formula; symmetry; functional; result
tetragonal HfPt12Sn3; P4/mmm; r2SCAN meta-GGA; conventional cell volume (16 atoms) 260.2 Å³
tetragonal ordered In0.5Ga0.5Bi; I-42d; r2SCAN meta-GGA; "conventional cell volume 562.4 Å³; number of atoms in the cell 16"